Calculated properties

Compound & Space group & Theory & Result \\
\hline
Zr$_{6}$MoRh & I4/mmm & r2SCAN meta-GGA & energy above hull 48 meV/atom; cohesive energy 5.85 eV/atom; states at Fermi level 1.03 per eV per atom; unenhanced Sommerfeld coefficient 19.36 mJ/(mol K²); density 7.55 g/cm³ \\
K4NaPu3O8 & R-3m & r2SCAN meta-GGA & energy above hull 7 meV/atom; cohesive energy 4.92 eV/atom; states at Fermi level 0.55 per eV per atom; unenhanced Sommerfeld coefficient 20.6 mJ/(mol K²); density 6.48 g/cm³; formation energy with spin-orbit coupling -2.622 eV/atom \\
Ba8ZnSn2 & C2/m & r2SCAN meta-GGA & energy above hull 42 meV/atom; cohesive energy 2.63 eV/atom; states at Fermi level 0.37 per eV per atom; unenhanced Sommerfeld coefficient 9.6 mJ/(mol K²); density 4.60 g/cm³; formation energy with spin-orbit coupling -0.419 eV/atom \\
Ga$_{4}$InPt$_{3}$Gd$_{2}$ & Cmc2$_{1}$ & r2SCAN meta-GGA & energy above hull 0.0 meV/atom; cohesive energy 4.84 eV/atom; states at Fermi level 0.42 per eV per atom; unenhanced Sommerfeld coefficient 9.9 mJ/(mol K²); density 11.46 g/cm³; formation energy with spin-orbit coupling -0.945 eV/atom \\
Fe$_{3}$GeC & Cmcm & r2SCAN meta-GGA & energy above hull 201 meV/atom; cohesive energy 4.96 eV/atom; states at Fermi level 0.36 per eV per atom; unenhanced Sommerfeld coefficient 4.30 mJ/(mol K²); density 7.74 g/cm³ \\
ZnNiLa & P$\bar{6}$2m & r2SCAN meta-GGA & energy above hull 7 meV/atom; cohesive energy 3.70 eV/atom; states at Fermi level 0.70 per eV per atom; unenhanced Sommerfeld coefficient 4.98 mJ/(mol K²); density 7.38 g/cm³ \\
Ir$_{8}$Y$_{3}$Sr & R3m & r2SCAN meta-GGA & energy above hull 17 meV/atom; cohesive energy 6.66 eV/atom; states at Fermi level 0.73 per eV per atom; unenhanced Sommerfeld coefficient 20.8 mJ/(mol K²); density 14.45 g/cm³; formation energy with spin-orbit coupling -0.737 eV/atom \\
SrCaZn2Ge2 & P-3m1 & r2SCAN meta-GGA & energy above hull 0.0 meV/atom; cohesive energy 3.06 eV/atom; states at Fermi level 0.11 per eV per atom; unenhanced Sommerfeld coefficient 1.56 mJ/(mol K²); density 4.86 g/cm³ \\
TaCr$_{2}$Se$_{6}$ & C2/m & r2SCAN+rVV10 & energy above hull 26 meV/atom; cohesive energy 4.34 eV/atom; states at Fermi level 0.33 per eV per atom; unenhanced Sommerfeld coefficient 6.93 mJ/(mol K²); density 6.36 g/cm³; formation energy with spin-orbit coupling -0.777 eV/atom \\
AuPt$_{3}$Hf$_{2}$ & P4mm & r2SCAN meta-GGA & energy above hull 10 meV/atom; cohesive energy 6.60 eV/atom; states at Fermi level 0.27 per eV per atom; unenhanced Sommerfeld coefficient 3.78 mJ/(mol K²); density 18.09 g/cm³; formation energy with spin-orbit coupling -1.049 eV/atom \\
ScHf3Fe4 & R-3m & r2SCAN meta-GGA & energy above hull 120 meV/atom; cohesive energy 5.29 eV/atom; states at Fermi level 0.25 per eV per atom; unenhanced Sommerfeld coefficient 4.64 mJ/(mol K²); density 11.07 g/cm³; formation energy with spin-orbit coupling -0.084 eV/atom \\
Ba2RhAu & P21/m & r2SCAN meta-GGA & energy above hull 25 meV/atom; cohesive energy 3.72 eV/atom; states at Fermi level 0.15 per eV per atom; unenhanced Sommerfeld coefficient 1.44 mJ/(mol K²); density 7.77 g/cm³; formation energy with spin-orbit coupling -0.479 eV/atom \\
Yb3Cu3(TeO3)4Cl6 & P2/c & r2SCAN+rVV10 & energy above hull 0.0 meV/atom; cohesive energy 4.30 eV/atom; states at Fermi level 0.32 per eV per atom; unenhanced Sommerfeld coefficient 21.0 mJ/(mol K²); density 5.84 g/cm³ \\
AgEuFr$_{2}$Br$_{6}$ & Fm$\bar{3}$m & r2SCAN+rVV10 & energy above hull 0.0 meV/atom; states at Fermi level 0.41 per eV per atom; unenhanced Sommerfeld coefficient 9.6 mJ/(mol K²); density 5.52 g/cm³; formation energy with spin-orbit coupling -1.687 eV/atom \\
Rh$_{2}$ScSb$_{2}$ & Pmmn & r2SCAN meta-GGA & energy above hull 96 meV/atom; cohesive energy 4.74 eV/atom; states at Fermi level 0.50 per eV per atom; unenhanced Sommerfeld coefficient 5.85 mJ/(mol K²); density 8.38 g/cm³; formation energy with spin-orbit coupling -0.737 eV/atom \\
Ir$_{2}$Ti$_{6}$N & C2/m & r2SCAN meta-GGA & energy above hull 83 meV/atom; cohesive energy 6.16 eV/atom; states at Fermi level 0.83 per eV per atom; unenhanced Sommerfeld coefficient 17.55 mJ/(mol K²); density 8.49 g/cm³; formation energy with spin-orbit coupling -0.927 eV/atom \\